DFT results

According to r2SCAN+rVV10, RbHg2InCl8 (space group P-1, no. 2) has an enthalpy of formation of -1.26 eV atom⁻¹.